First-principles data

crystal, space group, measured, functional, remark, result
triclinic TlHg2TcCl8, P-1, -, r2SCAN+rVV10, -, distance to the convex hull 68 meV per atom; atomization energy per atom 2.69 eV per atom; density ρ 5.30 g/cm³; ΔEf with SOC -0.925 eV per atom
monoclinic Na3NdEr2S6, C2/m, -, r2SCAN, 4f levels left out, distance to the convex hull 6 meV per atom; density ρ 4.47 g/cm³
monoclinic K2Be(SO4)2·2H2O, P21/c, -, r2SCAN, -, distance to the convex hull 0.0 meV per atom; atomization energy per atom 4.32 eV per atom; density ρ 2.25 g/cm³
cubic LiVCoGa, F-43m, -, r2SCAN, -, distance to the convex hull 66 meV per atom; atomization energy per atom 3.69 eV per atom; density ρ 6.70 g/cm³
rhombohedral Li2CdZnF6, R3, -, r2SCAN, -, distance to the convex hull 31 meV per atom; atomization energy per atom 3.86 eV per atom; density ρ 4.62 g/cm³
monoclinic Cs2Ag2BaCl6, C2/m, -, r2SCAN+rVV10, -, distance to the convex hull 87 meV per atom; atomization energy per atom 3.48 eV per atom; density ρ 3.72 g/cm³
AgPO2F2, C2/c, -, r2SCAN, -, distance to the convex hull 0.0 meV per atom; atomization energy per atom 4.35 eV per atom; density ρ 3.68 g/cm³
Li2Cu2ZrSe4, C2/m, -, r2SCAN, -, distance to the convex hull 23 meV per atom; atomization energy per atom 4.03 eV per atom; density ρ 5.20 g/cm³
CaSi(PO4)2, P-3, -, r2SCAN, -, distance to the convex hull 54 meV per atom; atomization energy per atom 5.77 eV per atom; density ρ 3.34 g/cm³
tetragonal C24H28LiN8PrS4, I-4, -, r2SCAN+rVV10, 4f levels left out, distance to the convex hull 163 meV per atom; density ρ 1.62 g/cm³
rhombohedral ThFeH6, R-3m, -, r2SCAN, -, distance to the convex hull 0.0 meV per atom; atomization energy per atom 3.50 eV per atom; density ρ 7.88 g/cm³; ΔEf with SOC -0.419 eV per atom
SrCuMg30O32, P4/mmm, -, r2SCAN, -, distance to the convex hull 50 meV per atom; atomization energy per atom 5.17 eV per atom; density ρ 3.77 g/cm³
triclinic Mg2TcN3, P-1, -, r2SCAN, -, distance to the convex hull 0.0 meV per atom; atomization energy per atom 4.72 eV per atom; density ρ 4.49 g/cm³
trigonal CaAg2Se2, P-3m1, -, r2SCAN, -, distance to the convex hull 14 meV per atom; atomization energy per atom 3.57 eV per atom; density ρ 5.94 g/cm³
monoclinic Ba2Pu3O8, C2/m, -, r2SCAN, -, distance to the convex hull 92 meV per atom; atomization energy per atom 6.11 eV per atom; density ρ 7.68 g/cm³; ΔEf with SOC -3.334 eV per atom
KDP (KH2PO4), I-42d, "density 2.338 g/cm³ (tetragonal, specific gravity)", r2SCAN, -, distance to the convex hull 10 meV per atom; atomization energy per atom 4.49 eV per atom; density ρ 2.38 g/cm³
monoclinic KEuGe2O6, C2/c, -, r2SCAN, -, distance to the convex hull 0.0 meV per atom; atomization energy per atom 5.05 eV per atom; density ρ 4.83 g/cm³
orthorhombic Cs3Ag2O4, Cmcm, -, r2SCAN, -, distance to the convex hull 0.0 meV per atom; atomization energy per atom 3.02 eV per atom; density ρ 5.49 g/cm³
rhombohedral PbCeBr6, R-3, -, r2SCAN+rVV10, -, distance to the convex hull 27 meV per atom; atomization energy per atom 3.51 eV per atom; density ρ 4.98 g/cm³; ΔEf with SOC -1.432 eV per atom
K2ZnP4O12, Cc, -, r2SCAN, -, distance to the convex hull 5 meV per atom; atomization energy per atom 5.02 eV per atom; density ρ 2.94 g/cm³
PdN2F3, C2/m, -, r2SCAN+rVV10, -, distance to the convex hull 111 meV per atom; atomization energy per atom 3.69 eV per atom; density ρ 3.67 g/cm³
C14H18O3, P1, -, r2SCAN+rVV10, -, distance to the convex hull 181 meV per atom; atomization energy per atom 4.73 eV per atom; density ρ 1.33 g/cm³
monoclinic Bi2OS2, C2/m, -, r2SCAN+rVV10, -, distance to the convex hull 56 meV per atom; atomization energy per atom 3.55 eV per atom; density ρ 7.11 g/cm³; ΔEf with SOC -0.597 eV per atom
triclinic V3OF11, P1, -, r2SCAN+U+rVV10, -, distance to the convex hull 35 meV per atom; density ρ 3.50 g/cm³